L10 CoPt, +1.2% axial strain in the [110] direction by PBEsol+DMFT -> Sommerfeld constant 44.96 mJ/(mol K²)
Ni8Sn in I4/mmm, biaxial ε_∥ = -1.5%, (001) plane by PBEsol+DMFT -> Sommerfeld constant 80.748 mJ/(mol K²)
Y6SiTe3Se2 in C2/m by r2SCAN+rVV10 -> formation energy relative to the convex hull 0.0 meV/atom, cohesive energy (E_coh) 5.35 eV/atom, DOS at E_F 0.39 per eV per atom, unenhanced Sommerfeld coefficient γ 10.9 mJ/(mol K²), density 5.74 g cm⁻³, energy of formation including the spin-orbit interaction -1.698 eV/atom
B2 TiRu in Pm-3m, -1% axial strain in the [111] direction by PBEsol+DMFT -> Sommerfeld constant 1.316 mJ/(mol K²)
IrRh3 in Pm-3m by PBEsol+DMFT -> Sommerfeld constant 13.240 mJ/(mol K²)
Cu3Au-type Pt3Zn by r2SCAN meta-GGA -> formation energy relative to the convex hull 0.0 meV/atom, cohesive energy (E_coh) 4.99 eV/atom, DOS at E_F 0.91 per eV per atom, unenhanced Sommerfeld coefficient γ 8.56 mJ/(mol K²), density 18.29 g cm⁻³, energy of formation including the spin-orbit interaction -0.339 eV/atom
CuMoF6 in P-1 by r2SCAN+U -> heat capacity at constant volume (50 K) 34.4 J/(mol K), heat capacity at constant volume (100 K) 84.8 J/(mol K), heat capacity at constant volume (200 K) 140.8 J/(mol K), heat capacity at constant volume (298 K) 166.4 J/(mol K), heat capacity at constant volume (600 K) 189.6 J/(mol K), heat capacity at constant volume (1000 K) 196.0 J/(mol K)
Er2Ni3B6 in Cmmm by r2SCAN meta-GGA -> formation energy relative to the convex hull 0.0 meV/atom, DOS at E_F 0.33 per eV per atom, unenhanced Sommerfeld coefficient γ 8.5 mJ/(mol K²), density 8.47 g cm⁻³, net magnetic moment excluding 4f moments 0.52 μB per formula unit
AlSbO4 in I41md by r2SCAN meta-GGA -> heat capacity at constant volume (50 K) 6.0 J/(mol K), heat capacity at constant volume (100 K) 27.6 J/(mol K), heat capacity at constant volume (200 K) 72.0 J/(mol K), heat capacity at constant volume (298 K) 100.8 J/(mol K), heat capacity at constant volume (600 K) 133.8 J/(mol K), heat capacity at constant volume (1000 K) 143.4 J/(mol K)
Ca2NAt in R-3m by r2SCAN meta-GGA -> heat capacity at constant volume (50 K) 29.6 J/(mol K), heat capacity at constant volume (100 K) 58.4 J/(mol K), heat capacity at constant volume (200 K) 83.6 J/(mol K), heat capacity at constant volume (298 K) 91.6 J/(mol K), heat capacity at constant volume (600 K) 97.6 J/(mol K), heat capacity at constant volume (1000 K) 98.8 J/(mol K)
aluminum orthotantalate (AlTaO4) in I4_1md by r2SCAN meta-GGA -> entropy of lattice vibrations at 50 K 4.8 J/(mol K), entropy of lattice vibrations at 100 K 18.6 J/(mol K), entropy of lattice vibrations at 200 K 56.4 J/(mol K), entropy of lattice vibrations at 298 K 93.6 J/(mol K), entropy of lattice vibrations at 600 K 179.4 J/(mol K), entropy of lattice vibrations at 1000 K 250.8 J/(mol K)
Ti3W5 in Im-3m by PET-OMAD-S (machine-learned potential) -> lowest q = 0 optical phonon frequency ν_opt (minus sign if imaginary) 111.4 cm-1, mean linear thermal expansivity at room temperature 6.930 ppm/K, Grüneisen parameter at room temperature 1.732, heat capacity at constant pressure (300 K) 189.60 J/(mol K), entropy (298.15 K) 268.80 J/(mol K)